{"compound": "MgSiAsP", "space_group": "I212121", "system": "electrons", "method": "r²SCAN with spin–orbit coupling", "max. power factor/τ (T = 300 K) [×10¹⁰ W/(m K² s)]": 5.0, "max. power factor/τ (T = 600 K) [×10¹⁰ W/(m K² s)]": 17, "max. power factor/τ (T = 900 K) [×10¹⁰ W/(m K² s)]": 36}
{"compound": "C1 S2", "space_group": "Cmce", "method": "HSE06+D3", "theoretical lowest direct bandgap [eV]": 4.263}